Simulation summary

According to SCAN, Na₂Li₂ZrS₂O₂ in C2/m, No. 12 has an electron effective mass of 1.68 m_e.
At the r2SCAN+rVV10 level, the mercury cadmium selenide HgCd₂Se₃ in Cc, No. 9 shows an electron effective mass of 0.06 m_e.
At the r2SCAN+rVV10 level, the cesium promethium bismuth telluride Cs₃PmBi₂Te₆ in C2/m, No. 12 shows an electron effective mass of 0.51 m_e.
At the r2SCAN+rVV10 level, C₁₆H₁₁FO₄ in P1̄, No. 2 shows an electron effective mass of 3.30 m_e.
At the r2SCAN+U level, the nickel titanium tungsten oxide NiTiWO₆ in P3̄1c, No. 163 shows an electron effective mass of 3.40 m_e.
According to vdW-DF3-opt1, CH4N2O in P-421m (at 3 GPa) has an electron effective mass of 0.77 m_e.
At the DFT (r2SCAN) level, the lithium bismuth palladium oxide LiBiPd₂O₄ in P4/nmm, No. 129 shows an electron effective mass of 0.48 m_e.
At the TASK level, the cesium cadmium zinc phosphide Cs₂CdZnP₂ in P6̄m2, No. 187 shows an electron effective mass of 0.14 m_e.
According to r2SCAN+rVV10, ordered ZrI₀.₅Cl₂.₅ in Amm2, No. 38 has an electron effective mass of 2.40 m_e.
According to mBJ, the potassium thallium lead chloride KTlPb₂Cl₆ in R3, No. 146 has an electron effective mass of 1.13 m_e.
At the mTASK level, NaSr₃PbB₃N₆ in R3̄m, No. 166 shows an electron effective mass of 0.62 m_e.
According to hybrid DFT (HSE06), Al₅N₂As₃ in I4̄m2, No. 119 has an electron effective mass of 0.34 m_e.
According to DFT (r2SCAN), Sr₂TaNbN₂O₄ in P4bm, No. 100 (remark: doubtful) has an electron effective mass of 0.58 m_e.
According to OFR2, Cd₂Zn₄Se₃Te₃ in P3m1, No. 156 (remark: doubtful: the gap is so narrow that the bands may be inverted) has an electron effective mass of 0.09 m_e.
According to r2SCAN+rVV10, CsAgLaBr6 in C2 has an electron effective mass of 38.00 m_e.
According to r2SCAN+rVV10, the cesium osmium bromide Cs₂OsBr₆ in Fm3̄m, No. 225 has an electron effective mass of 3.80 m_e.
According to DFT-PBEsol, HgPb₃Se₃Te in R3m, No. 160 has an electron effective mass of 0.16 m_e.
According to r2SCAN, over all directions, In₄Sb₂S₉ in P2₁/m, No. 11 has an electron effective mass of 0.49 m_e.
According to r2SCAN+rVV10, TlPuSiS4 in P-1 has an electron effective mass of 11.00 m_e.
At the hybrid DFT (HSE06) level, the strontium selenide SrSe in Pm3̄m, No. 221 (at the lattice parameters of BaSe) shows an electron effective mass of 0.40 m_e.
At the r2SCAN+U+rVV10 level, NiMn2O6 in P-31m shows an electron effective mass of 1.70 m_e.
At the r2SCAN+rVV10 level, the zirconium selenide ZrSe₂ in R3̄m, No. 166 shows an electron effective mass of 0.44 m_e.
At the r2SCAN+rVV10 level, Cu₂SiTe₃ in Fdd2, No. 43 shows an electron effective mass of 0.37 m_e.
At the r2SCAN+rVV10 level, Li2GaAlTe4 in I-4 shows an electron effective mass of 0.55 m_e.
At the DFT (LDA) level, tetragonal YNbO₄ in I4₁/a, No. 88 shows an electron effective mass of 2.03 m_e.
At the DFT-PBEsol level, Cd3Zn2S4Te in Imm2 shows an electron effective mass of 0.10 m_e.
According to DFT (r2SCAN), Cd2ZnPuO6 in R3 has an electron effective mass of 36.00 m_e.
At the r2SCAN+rVV10 level, the cesium yttrium zinc bromide CsYZnBr₆ in P312, No. 149 shows an electron effective mass of 0.85 m_e.
At the DFT (r2SCAN) level, the potassium tantalum nitride KTaN₂ in I4̄2d, No. 122 shows an electron effective mass of 0.87 m_e.
According to r2SCAN+rVV10, InSbF₄ in P2₁/c, No. 14 has an electron effective mass of 1.00 m_e.
According to r2SCAN+rVV10, the lead cadmium sulfide Pb₃CdS₄ in Amm2, No. 38 has an electron effective mass of 0.18 m_e.
At the r2SCAN+U level, the gallium vanadium oxide Ga₂V₂O₇ in C2/c, No. 15 shows an electron effective mass of 5.10 m_e.